{"formula": "PbSbO(PO4)", "sg": "P-1", "xc": "r²SCAN shifted to the HSE06 gap", "n(0)": 2.00, "electronic part of the relative permittivity (εel)": 3.99, "refractive index at a wavelength of 589 nm": 2.05, "birefringence Δn at long wavelengths": 0.072, "Δn at 589 nm": 0.081, "Abbe number (νd)": 28}
{"formula": "Pb2GeBr6", "sg": "P-31m", "xc": "r²SCAN+rVV10 shifted to the HSE06 gap", "n(0)": 2.26, "electronic part of the relative permittivity (εel)": 5.12, "refractive index at a wavelength of 589 nm": 2.39, "birefringence Δn at long wavelengths": 0.080, "Δn at 589 nm": 0.092, "Abbe number (νd)": 14}
{"formula": "Ag2CuPO4", "sg": "P1", "xc": "r²SCAN shifted to the HSE06 gap", "n(0)": 2.10, "electronic part of the relative permittivity (εel)": 4.42, "refractive index at a wavelength of 589 nm": 2.34, "birefringence Δn at long wavelengths": 0.157, "Δn at 589 nm": 0.339, "direct-transition absorption onset at α = 1 × 10⁴ cm⁻¹ [eV]": 2.22}
{"formula": "Tl3OI", "sg": "P63/mmc", "xc": "r²SCAN+rVV10 shifted to the HSE06 gap", "n(0)": 2.76, "electronic part of the relative permittivity (εel)": 7.60, "refractive index at a wavelength of 589 nm": 3.20, "birefringence Δn at long wavelengths": 0.200, "Δn at 589 nm": 0.269, "direct-transition absorption onset at α = 1 × 10⁴ cm⁻¹ [eV]": 1.86}
{"formula": "BaPdP", "sg": "P21/c", "xc": "r²SCAN+rVV10 shifted to the HSE06 gap", "n(0)": 4.59, "electronic part of the relative permittivity (εel)": 21.1, "refractive index at a wavelength of 589 nm": 2.59, "birefringence Δn at long wavelengths": 2.259, "Δn at 589 nm": 1.340, "direct-transition absorption onset at α = 1 × 10⁴ cm⁻¹ [eV]": 0.82}
{"formula": "Y2Mo2O7", "sg": "I41/a", "xc": "r²SCAN+U shifted to the HSE06 gap", "n(0)": 2.37, "electronic part of the relative permittivity (εel)": 5.62, "refractive index at a wavelength of 589 nm": 2.26, "birefringence Δn at long wavelengths": 0.008, "Δn at 589 nm": 0.032, "direct-transition absorption onset at α = 1 × 10⁴ cm⁻¹ [eV]": 1.45}
{"formula": "CsNaHgSe2", "sg": "Cmme", "xc": "r²SCAN+rVV10 shifted to the HSE06 gap", "n(0)": 2.17, "electronic part of the relative permittivity (εel)": 4.72, "refractive index at a wavelength of 589 nm": 2.31, "birefringence Δn at long wavelengths": 0.251, "Δn at 589 nm": 0.311, "Abbe number (νd)": 11}
{"formula": "KInBrCl", "sg": "P4mm", "xc": "r²SCAN+rVV10 shifted to the HSE06 gap", "n(0)": 2.08, "electronic part of the relative permittivity (εel)": 4.32, "refractive index at a wavelength of 589 nm": 2.39, "birefringence Δn at long wavelengths": 0.161, "Δn at 589 nm": 0.411, "direct-transition absorption onset at α = 1 × 10⁴ cm⁻¹ [eV]": 2.08}
{"formula": "RbHg3Cl7", "sg": "C2/m", "xc": "r²SCAN+rVV10 shifted to the HSE06 gap", "n(0)": 1.92, "electronic part of the relative permittivity (εel)": 3.68, "refractive index at a wavelength of 589 nm": 1.97, "birefringence Δn at long wavelengths": 0.294, "Δn at 589 nm": 0.327, "Abbe number (νd)": 23}
{"formula": "Tl3BiSc2Te6", "sg": "C2/m", "xc": "r²SCAN+rVV10 shifted to the HSE06 gap", "n(0)": 3.62, "electronic part of the relative permittivity (εel)": 13.1, "refractive index at a wavelength of 589 nm": 5.20, "birefringence Δn at long wavelengths": 0.093, "Δn at 589 nm": 0.779, "direct-transition absorption onset at α = 1 × 10⁴ cm⁻¹ [eV]": 1.61}
{"formula": "LiCdF4", "sg": "P-1", "xc": "r²SCAN shifted to the HSE06 gap", "n(0)": 1.77, "electronic part of the relative permittivity (εel)": 3.12, "refractive index at a wavelength of 589 nm": 1.95, "birefringence Δn at long wavelengths": 0.712, "Δn at 589 nm": 1.053, "direct-transition absorption onset at α = 1 × 10⁴ cm⁻¹ [eV]": 2.87}
{"formula": "C12H12Cl4Cu2N6", "sg": "C2/c", "xc": "r²SCAN+rVV10 shifted to the HSE06 gap", "n(0)": 1.85, "electronic part of the relative permittivity (εel)": 3.41, "refractive index at a wavelength of 589 nm": 1.91, "birefringence Δn at long wavelengths": 0.318, "Δn at 589 nm": 0.371, "Abbe number (νd)": 15}
{"formula": "Ba2HgO2At2", "sg": "C2/m", "xc": "r²SCAN shifted to the HSE06 gap + spin-orbit coupling", "n(0)": 2.18, "electronic part of the relative permittivity (εel)": 4.76, "refractive index at a wavelength of 589 nm": 2.29, "birefringence Δn at long wavelengths": 0.088, "Δn at 589 nm": 0.115, "Abbe number (νd)": 14}
{"formula": "Cs4CaPb3F12", "sg": "Im-3m", "xc": "r²SCAN shifted to the HSE06 gap + spin-orbit coupling", "n(0)": 1.67, "electronic part of the relative permittivity (εel)": 2.78, "refractive index at a wavelength of 589 nm": 1.70, "Abbe number (νd)": 25, "direct-transition absorption onset at α = 1 × 10⁴ cm⁻¹ [eV]": 3.65, "calculated absorption threshold measured from the band-gap energy [eV]": 0.06}
{"formula": "Ca2NpS4", "sg": "Pbam", "xc": "r²SCAN shifted to the HSE06 gap", "n(0)": 2.28, "electronic part of the relative permittivity (εel)": 5.18, "refractive index at a wavelength of 589 nm": 2.40, "birefringence Δn at long wavelengths": 0.074, "Δn at 589 nm": 0.112, "direct-transition absorption onset at α = 1 × 10⁴ cm⁻¹ [eV]": 2.61}
{"formula": "K2ReBr4F2", "sg": "C2/m", "xc": "r²SCAN+rVV10 shifted to the HSE06 gap", "n(0)": 1.84, "electronic part of the relative permittivity (εel)": 3.37, "refractive index at a wavelength of 589 nm": 1.89, "birefringence Δn at long wavelengths": 0.229, "Δn at 589 nm": 0.279, "direct-transition absorption onset at α = 1 × 10⁴ cm⁻¹ [eV]": 2.85}
{"formula": "NaBaP3O9", "sg": "P212121", "xc": "r²SCAN shifted to the HSE06 gap", "n(0)": 1.58, "electronic part of the relative permittivity (εel)": 2.49, "refractive index at a wavelength of 589 nm": 1.59, "birefringence Δn at long wavelengths": 0.011, "Δn at 589 nm": 0.011, "Abbe number (νd)": 80}
{"formula": "Cs2PdSeS", "sg": "Imm2", "xc": "r²SCAN+rVV10 shifted to the HSE06 gap", "n(0)": 2.35, "electronic part of the relative permittivity (εel)": 5.54, "refractive index at a wavelength of 589 nm": 2.58, "birefringence Δn at long wavelengths": 0.587, "Δn at 589 nm": 0.871, "direct-transition absorption onset at α = 1 × 10⁴ cm⁻¹ [eV]": 2.72}
{"formula": "ordered Sr3Sb0.5AsP0.5", "sg": "P21/c", "xc": "r²SCAN+rVV10 shifted to the HSE06 gap", "n(0)": 2.68, "electronic part of the relative permittivity (εel)": 7.21, "refractive index at a wavelength of 589 nm": 3.61, "birefringence Δn at long wavelengths": 0.071, "Δn at 589 nm": 0.445, "direct-transition absorption onset at α = 1 × 10⁴ cm⁻¹ [eV]": 1.61}
{"formula": "AcGeIrO6", "sg": "P-31c", "xc": "r²SCAN shifted to the HSE06 gap", "n(0)": 2.34, "electronic part of the relative permittivity (εel)": 5.47, "refractive index at a wavelength of 589 nm": 1.94, "birefringence Δn at long wavelengths": 0.254, "Δn at 589 nm": 0.846, "direct-transition absorption onset at α = 1 × 10⁴ cm⁻¹ [eV]": 1.72}
{"formula": "Tl5SbO5", "sg": "Cmc21", "xc": "r²SCAN shifted to the HSE06 gap", "n(0)": 2.51, "electronic part of the relative permittivity (εel)": 6.33, "refractive index at a wavelength of 589 nm": 2.80, "birefringence Δn at long wavelengths": 0.043, "Δn at 589 nm": 0.068, "direct-transition absorption onset at α = 1 × 10⁴ cm⁻¹ [eV]": 2.47}
{"formula": "C5H3AgBrNO3S", "sg": "C2/c", "xc": "r²SCAN+rVV10 shifted to the HSE06 gap", "n(0)": 1.85, "electronic part of the relative permittivity (εel)": 3.42, "refractive index at a wavelength of 589 nm": 1.89, "birefringence Δn at long wavelengths": 0.059, "Δn at 589 nm": 0.068, "Abbe number (νd)": 28}
{"formula": "Ga4Al2O9", "sg": "P-3c1", "xc": "r²SCAN shifted to the HSE06 gap", "n(0)": 1.85, "electronic part of the relative permittivity (εel)": 3.41, "refractive index at a wavelength of 589 nm": 1.87, "birefringence Δn at long wavelengths": 0.024, "Δn at 589 nm": 0.025, "Abbe number (νd)": 61}
{"formula": "CsCl2F", "sg": "P4/mmm", "xc": "r²SCAN+rVV10 shifted to the HSE06 gap", "n(0)": 1.73, "electronic part of the relative permittivity (εel)": 3.00, "refractive index at a wavelength of 589 nm": 1.79, "birefringence Δn at long wavelengths": 0.633, "Δn at 589 nm": 0.743, "direct-transition absorption onset at α = 1 × 10⁴ cm⁻¹ [eV]": 4.53}